Calculated properties

Formula	Space group	Method	Result
Pd5Rh	Cmmm, orthorhombic	r2SCAN	⟨V_Bader⟩(Rh) 14.8 Å3; ⟨V_Bader⟩(Pd) 14.9 Å3
As2O12SZr2	Cc, monoclinic	r2SCAN	⟨V_Bader⟩(Zr) 10.2 Å3; ⟨V_Bader⟩(As) 7.7 Å3; ⟨V_Bader⟩(S) 3.5 Å3; ⟨V_Bader⟩(O) 17.4 Å3
Ba2ZnF6	I4/mmm	r2SCAN	⟨V_Bader⟩(Ba) 23.2 Å3; ⟨V_Bader⟩(Zn) 8.2 Å3; ⟨V_Bader⟩(F) 13.5 Å3
C4H14N2O6P2Zn2	P21/c	r2SCAN+rVV10	⟨V_Bader⟩(N) 12.3 Å3; ⟨V_Bader⟩(H) 5.6 Å3; ⟨V_Bader⟩(Zn) 11.1 Å3; ⟨V_Bader⟩(C) 7.8 Å3; ⟨V_Bader⟩(P) 3.6 Å3; ⟨V_Bader⟩(O) 16.5 Å3
Sc5Ga3	C2/m	r2SCAN	⟨V_Bader⟩(Sc) 14.3 Å3; ⟨V_Bader⟩(Ga) 31.9 Å3
Ta3RhPt2	P4/mmm	r2SCAN	⟨V_Bader⟩(Ta) 13.6 Å3; ⟨V_Bader⟩(Rh) 17.1 Å3; ⟨V_Bader⟩(Pt) 19.0 Å3
BaTmCo4O7	P1	r2SCAN+U	⟨V_Bader⟩(Ba) 24.3 Å3; ⟨V_Bader⟩(Tm) 12.2 Å3; ⟨V_Bader⟩(Co) 10.5 Å3; ⟨V_Bader⟩(O) 13.7 Å3
In6YZn	P4/mmm, tetragonal	r2SCAN	⟨V_Bader⟩(Y) 17.9 Å3; ⟨V_Bader⟩(Zn) 19.2 Å3; ⟨V_Bader⟩(In) 26.0 Å3
SrNiPdP2	I-4m2	r2SCAN	⟨V_Bader⟩(Sr) 16.2 Å3; ⟨V_Bader⟩(Ni) 13.0 Å3; ⟨V_Bader⟩(Pd) 17.2 Å3; ⟨V_Bader⟩(P) 18.1 Å3
CrRuRh2	I4/mmm	r2SCAN	⟨V_Bader⟩(Cr) 9.7 Å3; ⟨V_Bader⟩(Ru) 14.7 Å3; ⟨V_Bader⟩(Rh) 15.0 Å3
Au2CuMn	Pmmn, orthorhombic	r2SCAN	⟨V_Bader⟩(Mn) 10.8 Å3; ⟨V_Bader⟩(Cu) 11.9 Å3; ⟨V_Bader⟩(Au) 19.5 Å3
full-Heusler AlCo2Mn	-	r2SCAN	⟨V_Bader⟩(Co) 14.8 Å3; ⟨V_Bader⟩(Mn) 10.5 Å3; ⟨V_Bader⟩(Al) 5.3 Å3
CuKSSeTeTi	P2_1/m, monoclinic	r2SCAN	⟨V_Bader⟩(K) 21.6 Å3; ⟨V_Bader⟩(Cu) 13.6 Å3; ⟨V_Bader⟩(Ti) 9.9 Å3; ⟨V_Bader⟩(Te) 38.0 Å3; ⟨V_Bader⟩(Se) 31.6 Å3; ⟨V_Bader⟩(S) 26.9 Å3
NH4Ge3O4(BO4)	P-1	r2SCAN	⟨V_Bader⟩(N) 15.9 Å3; ⟨V_Bader⟩(H) 2.7 Å3; ⟨V_Bader⟩(Ge) 7.7 Å3; ⟨V_Bader⟩(B) 1.2 Å3; ⟨V_Bader⟩(O) 16.0 Å3
Y4Pd3Al16	P4/mmm	r2SCAN	⟨V_Bader⟩(Y) 15.8 Å3; ⟨V_Bader⟩(Pd) 33.1 Å3; ⟨V_Bader⟩(Al) 16.2 Å3
O13Pb4Sn2Ta2	Imm2, orthorhombic	r2SCAN	⟨V_Bader⟩(Pb) 21.8 Å3; ⟨V_Bader⟩(Sn) 9.9 Å3; ⟨V_Bader⟩(Ta) 9.0 Å3; ⟨V_Bader⟩(O) 13.5 Å3